First-principles data

At the r2SCAN meta-GGA level, Mg3Ga12Al (space group #123) shows a shear modulus G of 15.3 GPa, a modulus of elasticity in tension of 42.4 GPa, a Poisson ratio (ν) of 0.38, a ρ of 5.51 g/cc, a bulk modulus of 60.3 GPa and a universal anisotropic index of 0.08.
At the r2SCAN meta-GGA level, ordered AlP0.25As0.75 (space group #25) (-1.5% uniaxial strain along [001]) shows a distance from As to its farthest first-shell neighbor of 2.459 angstrom and a mean lateral strain ε_lat of 0.495 %.
At the BEEF-vdW level, Ir2InSn (space group P4/mmm) shows an atomic volume of 18 A^3/atom.
At the r2SCAN meta-GGA level, AgCuF4 (space group C2/c) shows a nearest-neighbour bond length d(Cu–F) of 1.80 angstrom and a nearest-neighbour bond length d(Ag–F) of 2.35 angstrom.
At the r2SCAN+U level, KV6O11 (space group #4) shows an atomic volume of 11 A^3/atom.
According to SCAN0, Gd2CN2O2 (space group #164) (on the lattice of Ho2CN2O2) has a max. atomic spin moment ms of 6.867 Bohr magnetons.
According to HSE06 hybrid DFT, the (10-10) surface of Sc3CoIn (space group P63/mmc) (17.7 Å film) has a workfunction of 3.4 eV.
At the HSE06 hybrid DFT level, Na4Cu(P3O9)2·4H2O (space group P-1) shows a computed smallest valence-to-conduction band separation at the same k-point of 4.80 eV.
At the r2SCAN meta-GGA level, Ti6Ga2H (space group Fm-3m) shows an atomic volume of 14 A^3/atom.
At the r2SCAN meta-GGA level, Li3Bi3Te2O12 (space group #230) shows an incompressibility of 118 GPa.
At the r2SCAN+rVV10 level, C15H10Cl2O (space group P-1) shows a conduction-band effective mass at 13° to the b direction of 2.0 m_e, an electron effective mass at 16° from the a axis of 13 m_e and an electron effective mass in a direction tilted 12 degrees from the perpendicular to the ab plane of 33 m_e.
At the vdW-DF3-opt2 level, Sc6As4TeS (space group C2/m) (+2% uniaxial strain along [001]) shows a density of electronic states g(E) within roughly 0.4 eV on either side of the Fermi level of 0.372 states/eV per atom.
According to r2SCAN meta-GGA, Pd8Sb2S (space group C2/m) has a nearest-neighbour bond length d(Pd–S) of 2.35 angstrom and a nearest-neighbour bond length d(Pd–Sb) of 2.61 angstrom.
At the r2SCAN meta-GGA level, SrGd2F8 (space group #12) shows an atomic volume of 14 A^3/atom.
According to r2SCAN meta-GGA, ZnNb4S8 (space group #186) has an incompressibility of 52 GPa.
According to r2SCAN+rVV10, ThPuBr5 (space group #11) has a nearest-neighbour bond length d(Pu–Br) of 2.97 angstrom and a nearest-neighbour bond length d(Th–Br) of 2.99 angstrom.
According to vdW-DF2, AuNi2IO6 (space group R3) has a density of electronic states g(E) within roughly 0.2 eV on either side of the Fermi level of 0.643 states/eV per atom and a near-EF spin polarization of -38.68 %.
According to r2SCAN meta-GGA, AgCu2GeS4 (space group #121) has a nearest-neighbour bond length d(Ge–S) of 2.24 angstrom, a nearest-neighbour bond length d(Cu–S) of 2.29 angstrom and a nearest-neighbour bond length d(Ag–S) of 2.50 angstrom.
At the PET-OMat-S (machine-learned potential) level, Ga5P3Sb2 (space group R3m) shows an incompressibility of 58 GPa.
At the r2SCAN meta-GGA level, LaPt2Cu3 (space group #65) shows a DOS(EF) of 0.32 per eV per atom.
According to r2SCAN meta-GGA, a random alloy of CaSn0.25Zr0.75O3 (space group Pnma) has a heat of mixing of -2.5 meV atom⁻¹, a regular-solution interaction parameter of -0.067 eV per shared site, a ρ of 4.84 g/cc and an excess volume relative to Vegard's law of 0.1 %.
At the r2SCAN and r2SCAN+rVV10 level, C14H8N2O6U (space group #2) shows a static k value of 5.
At the HSEsol level, Ni6SnTeSe (space group #107) shows a density of electronic states g(E) within roughly 0.2 eV on either side of the Fermi level of 0.431 states/eV per atom.
At the r2SCAN+rVV10 with HSE06 band edges level, the cubic GaSb(100)/zinc-blende AlSb(100) interface, fit 2 shows a valence-band offset (GaSb minus AlSb) of 0.52 eV. Experimentally, the interface of GaSb with AlSb has a valence band offset of 0.4 eV (GaSb's edge is the higher, 300 K).